* Ca2LaSiP (P4mm, No. 99): DFT (r2SCAN) conventional cell volume (5 atoms) 165.4 Å³
* CsICl6 (C2/c): r2SCAN+rVV10 conventional cell volume 948.5 Å³, number of atoms in the cell 32
* Ga2AlAsSb2 (P3m1, No. 156): DFT (r2SCAN) conventional cell volume (Z = 1) 162.3 Å³
* NaAgGa2Te4 (I-4, No. 82): MACE-MPA-0 (machine-learned potential) conventional cell volume (16 atoms) 537.2 Å³
* WMo3Te8 (Imm2, No. 44): optB88-vdW conventional cell volume 652.5 Å³, number of atoms in the cell 24
* Na3ScF2Cl4 (I4/mmm, No. 139): DFT (r2SCAN) conventional cell volume (20 atoms) 595.9 Å³, volume per atom 29.79 Å³
* BaSc8Sn2Te8 (Cmcm): DFT (r2SCAN) conventional cell volume (Z = 4) 2134 Å³
* Se2S (P1, No. 1): PBE+D3(BJ) conventional cell volume (Z = 1) 71.64 Å³, volume per atom 23.88 Å³
* TaWMoP3 (Amm2, No. 38): PET-OMat-S (machine-learned potential) conventional cell volume (Z = 2) 180.2 Å³, volume per atom 15.02 Å³
* lithium gallate (P3221, No. 154): DFT (r2SCAN) conventional cell volume 124.7 Å³, number of atoms in the cell 12
* Ta3WSe8 (Cm): rVV10 conventional cell volume (Z = 2) 538.8 Å³
* Be2Zn4S2Te3Se (C2, No. 5): DFT (r2SCAN) conventional cell volume 538.5 Å³, number of atoms in the cell 24, volume per atom 22.44 Å³
* BaAg2InGa (Imm2): DFT (r2SCAN) conventional cell volume (10 atoms) 251.5 Å³
* ThCr2Si2-type BaCu2S2: hybrid DFT (HSE06) conventional cell volume (10 atoms) 193.5 Å³
* Al2BP3O12 (P1, No. 1): DFT (r2SCAN) conventional cell volume 237.1 Å³, number of atoms in the cell 18
* Pd3Cu3Sn2 (R-3m, No. 166): PET-MAD-S 1.6 (machine-learned potential) conventional cell volume (hexagonal axes) 359.8 Å³, number of formula units Z 3, volume per atom 14.99 Å³